Simulation summary

Within DFT-r2SCAN, the vanadium niobium boride V4NbB4 (No. 87) is found to have a volume of the unit cell of 200.1 Å³, a number of formula units Z of 2 and a volume per atom of 11.12 Å³. the tin germanide SnGe (No. 166) was studied in DFT-PBE, where its volume of the unit cell (hexagonal axes, 12 atoms) equals 361.3 Å³. TmNi2BSi (No. 63) was studied in DFT-PBE, where its volume of the unit cell (20 atoms) equals 269.8 Å³. Ga4SeS5 (P1) was studied in DFT-PBE, where its volume of the unit cell equals 232.9 Å³, its number of formula units Z equals 1 and its volume per atom equals 23.29 Å³. Within DFT-HSE06, the cesium rubidium iodide Cs3Rb2I5 (No. 12) is found to have a volume of the unit cell of 1128 Å³ and a number of formula units Z of 2. Within PET-OMat-S+D3(BJ) (machine-learned potential), In2GeTe (No. 122) is found to have a volume of the unit cell (16 atoms) of 526.0 Å³. CuPt-ordered Ga2SbAs (R3m) was studied in PET-OMat-S (machine-learned potential), where its volume of the unit cell (hexagonal axes, 12 atoms) equals 323.0 Å³. Within MS2, BiCuOSe (P4/nmm) is found to have a volume of the unit cell (Z = 2) of 135.4 Å³ and a volume per atom of 16.93 Å³. Within Stillinger-Weber (force field), Hg4SSeTe2 (No. 156) is found to have a volume of the unit cell of 239.3 Å³, a number of formula units Z of 1 and a volume per atom of 29.91 Å³. NbHfSTe3 (P3m1) was studied in r2SCAN+rVV10, where its volume of the unit cell equals 160.2 Å³ and its number of formula units Z equals 1. Within SevenNet-l3i5 (machine-learned potential), ZrTaNi2Ge4 (P4mm) is found to have a volume of the unit cell of 123.5 Å³, a number of atoms in the cell of 8 and a volume per atom of 15.43 Å³. Within DFT-r2SCAN, Ag20Bi3TcF32 (I-4) is found to have a volume of the unit cell of 1561 Å³, a number of formula units Z of 2 and a volume per atom of 13.94 Å³. Within r2SCAN+U+rVV10, K2HfMo2O9 (P42/m) is found to have a volume of the unit cell of 647.4 Å³ and a number of formula units Z of 2. Within r2SCAN+rVV10, the silver gold telluride Ag5Au3Te4 (No. 80) is found to have a volume of the unit cell (48 atoms) of 1131 Å³ and a volume per atom of 23.57 Å³. the potassium thallium ruthenium fluoride KTlRuF6 (No. 216) was studied in DFT-r2SCAN, where its volume of the unit cell (36 atoms) equals 592.6 Å³. Within SG4, gallium tantalate (No. 65) is found to have a volume of the unit cell (12 atoms) of 131.3 Å³.